First-principles data

When aluminium [Pm-3n, #223] is calculated with DFT (PBEsol), the volume of the unit cell (8 atoms) is 133.0 Å³.
We ran r2SCAN meta-GGA on NaNbO3 [Pna21] and found that its unit cell volume is 236.8 Å³ and its number of atoms in the cell is 20.
When GeSeBr [C2/m, #12] is calculated with r2SCAN+rVV10, the unit cell volume is 375.6 Å³ and the number of formula units Z is 4.
We ran r2SCAN+rVV10 on C17H12ClNO5 [P-1] and found that its conventional cell volume is 723.6 Å³ and its number of atoms in the cell is 72.
When Ag3Zr2 [P4/nmm, #129] is calculated with HSE12s, the cell volume V (10 atoms) is 195.0 Å³ and the volume per atom is 19.50 Å³.
We ran revPBE+D3(BJ) on CdZnCa10O12 [C2/m, #12] and found that its unit cell volume is 645.6 Å³, its number of atoms in the cell is 48 and its volume per atom is 13.45 Å³.
When Ba4SnAt4 [C2/m] is calculated with r2SCAN+rVV10, the unit cell volume is 906.8 Å³ and the number of formula units Z is 2.
We ran SevenNet-l3i5+D3(BJ) (machine-learned potential) on wurtzite AlN [P63mc] and found that its unit cell volume is 41.63 Å³, its number of formula units Z is 2 and its volume per atom is 10.41 Å³.
When Y2HfGeO7 [Cm] is calculated with r2SCAN meta-GGA, the unit cell volume is 545.3 Å³ and the number of formula units Z is 4.
We ran DFT (PBEsol) on bismuth monotelluride [Fm-3m, #225] and found that its unit cell volume (8 atoms) is 261.6 Å³.
When Mg2ZnCdS4 [Cm] is calculated with DFT (PBEsol), the cell volume is 355.2 Å³ and the number of atoms in the cell is 16.
When LaAu [Cmcm] is calculated with vdW-DF2, the volume of the unit cell (8 atoms) is 241.9 Å³.
When CuSb4AlTe8 [C2/m, #12] is calculated with DFT-LDA, the unit cell volume is 782.9 Å³ and the number of formula units Z is 2.
We ran DFT (PBEsol) on BiTlO2 [I-4m2, #119] and found that its cell volume V is 656.6 Å³, its number of atoms in the cell is 32 and its volume per atom is 20.52 Å³.
We ran DFT (PBEsol) on L10 iron platinum [P4/mmm, #123] and found that its cell volume V (Z = 1) is 26.81 Å³ and its volume per atom is 13.41 Å³.
We ran DFT (PBEsol) on AgLaSb2 [P4/nmm, #129] and found that its volume of the conventional unit cell (Z = 2) is 204.4 Å³.
When C5H6N2S5 [P-1] is calculated with r2SCAN+D3(BJ)-ATM, the unit-cell volume is 506.7 Å³ and the number of formula units Z is 2.
We ran r2SCAN+rVV10 on Pr2CeK3Se6 [C2/m, #12] and found that its cell volume is 744.7 Å³ and its number of atoms in the cell is 24.
We ran PET-OMAD-S (machine-learned potential) on CdI2-type platinum(IV) selenide and found that its conventional cell volume is 59.42 Å³, its number of formula units Z is 1 and its volume per atom is 19.81 Å³.
We ran DFT (PBE) on ZnMg [R-3m, #166] and found that its volume of the conventional unit cell (hexagonal axes) is 112.9 Å³ and its number of formula units Z is 3.
We ran HSE06 hybrid DFT on BiLaO2I2 [P4mm, #99] and found that its unit cell volume is 163.9 Å³ and its number of formula units Z is 1.
We ran r2SCAN meta-GGA on InCr6P [Pm-3, #200] and found that its volume of the unit cell is 98.56 Å³ and its number of formula units Z is 1.
When BaGa2Sb2 [R-3m] is calculated with r2SCAN+rVV10, the cell volume V (hexagonal axes, 15 atoms) is 460.9 Å³.
We ran HSEsol on Ir7W [Fm-3m, #225] and found that its unit cell volume (32 atoms) is 444.7 Å³.